Calculated properties

DFT-r2SCAN predicts that BaPoTeO6 (space group P312) has an electron effective mass for density of states calculations of 1.6 m₀, a conduction-band effective DOS at 300 K of 5.1e+19 cm^-3, a ΔE to next CB of 0.63 eV, a hole effective mass of 4.8 m₀, a m*_DOS,h of 5.9 m₀ and an effective DOS N_v (T = 300 K) of 3.6e+20 cm^-3.